Simulation summary

r2SCAN meta-GGA gives the (010) surface of TaNb5HgBi [Cmcm] a H2O adsorption energy ΔE_ads in the molecular state from r2SCAN of -0.22 eV.
r2SCAN meta-GGA predicts that a NaCl-type HfC(100) slab has a H2O adsorption energy ΔE_ads in the molecular state from r2SCAN of -0.71 eV.